Calculated properties

| Compound | Space group | measured | Functional | Result |
|---|---|---|---|---|
| Ag$_{3}$RhBr$_{2}$F$_{6}$ | C2/m, monoclinic | - | r2SCAN | T$_{Curie}$ 37 K; T$_{MF}$ 51 K; asymptotic Curie temperature 51 K; energy width of the spin-wave spectrum 27 meV |
| Ca2NiO4 | I4/mmm | - | r2SCAN | T$_{Curie}$ 77 K; T$_{MF}$ 159 K; asymptotic Curie temperature 159 K; energy width of the spin-wave spectrum 517 meV |
| InVSbO$_{6}$ | C2/c, monoclinic | - | r2SCAN+U | T$_{Curie}$ 19 K; T$_{MF}$ 27 K; asymptotic Curie temperature 27 K; energy width of the spin-wave spectrum 25 meV; magnon stiffness constant D 48 meV Å²; exchange stiffness A 0.19 pJ/m |
| V$_{3}$Ru$_{3}$Si$_{2}$ | R3m, rhombohedral | - | r2SCAN | T$_{Curie}$ 396 K; T$_{MF}$ 597 K; energy width of the spin-wave spectrum 507 meV |
| RbGdBeF$_{6}$ | P2$_{1}$/m, monoclinic | - | r2SCAN | T$_{Curie}$ 0.021 K; T$_{MF}$ 0.077 K; asymptotic Curie temperature 0.077 K; energy width of the spin-wave spectrum 0.013 meV |
| TiFe2Al5 | I4/mmm | - | r2SCAN | T$_{Curie}$ 604 K; T$_{MF}$ 1300 K; asymptotic Curie temperature 1300 K; energy width of the spin-wave spectrum 461 meV |
| AgMnF4 | I41md | - | r2SCAN+U | T$_{Curie}$ 39 K; T$_{MF}$ 59 K; asymptotic Curie temperature 59 K; energy width of the spin-wave spectrum 15 meV; magnon stiffness constant D 21 meV Å²; exchange stiffness A 0.38 pJ/m |
| CuVO$_{3}$ | Im$\bar{3}$, cubic | CuVO3 (α): Curie-Weiss temperature = -154 K | r2SCAN | T$_{Curie}$ 288 K; T$_{MF}$ 353 K; asymptotic Curie temperature 353 K |
| V3Cr2Ga3 | Imm2 | - | r2SCAN | T$_{Curie}$ 1820 K; T$_{MF}$ 2930 K; asymptotic Curie temperature -2750 K; energy width of the spin-wave spectrum 797 meV |
| LuRhF7 | P21 | - | r2SCAN | T$_{Curie}$ 6.4 K; T$_{MF}$ 11 K; asymptotic Curie temperature 11 K; energy width of the spin-wave spectrum 13 meV; magnon stiffness constant D 13 meV Å²; exchange stiffness A 0.04 pJ/m |
| La$_{10}$Si$_{3}$Sb$_{3}$ | P$\bar{6}$2m, hexagonal | - | r2SCAN | T$_{Curie}$ 291 K; T$_{MF}$ 554 K; asymptotic Curie temperature 503 K; energy width of the spin-wave spectrum 988 meV |
| CaHfRuO$_{6}$ | P$\bar{3}$1c, trigonal | - | r2SCAN | T$_{Curie}$ 226 K; T$_{MF}$ 290 K; asymptotic Curie temperature 290 K; energy width of the spin-wave spectrum 103 meV |
| VO2 | C2/m | VO2 (rutile, P42/mnm): Curie-Weiss temperature = -720 K (magnetic susceptibility) | r2SCAN+U | T$_{Curie}$ 100 K; T$_{MF}$ 146 K; asymptotic Curie temperature 141 K; energy width of the spin-wave spectrum 140 meV; magnon stiffness constant D 123 meV Å²; exchange stiffness A 1.4 pJ/m |
| Sc4Co3In | P4/mmm | - | r2SCAN | T$_{Curie}$ 551 K; T$_{MF}$ 773 K; asymptotic Curie temperature 765 K |
| Ti$_{5}$WPd$_{4}$ | P4/mmm, tetragonal | - | r2SCAN | T$_{Curie}$ 164 K; T$_{MF}$ 310 K; asymptotic Curie temperature 266 K; energy width of the spin-wave spectrum 371 meV |
| Sr$_{2}$Sc$_{2}$Bi$_{2}$S | I4/mmm, tetragonal | - | r2SCAN | T$_{Curie}$ 168 K; energy width of the spin-wave spectrum 213 meV |
| Ca$_{2}$AlRhO$_{6}$ | C2/m, monoclinic | - | r2SCAN | T$_{Curie}$ 154 K; T$_{MF}$ 231 K; asymptotic Curie temperature 231 K; energy width of the spin-wave spectrum 117 meV |
| Eu2Co(BO3)2 | C2/m | - | r2SCAN+U | T$_{Curie}$ 29 K; T$_{MF}$ 60 K; asymptotic Curie temperature -11 K |
| LuMnO3 | Pnma | - | r2SCAN+U | T$_{Curie}$ 89 K; T$_{MF}$ 140 K; asymptotic Curie temperature 140 K; energy width of the spin-wave spectrum 38 meV; magnon stiffness constant D 32 meV Å²; exchange stiffness A 0.94 pJ/m |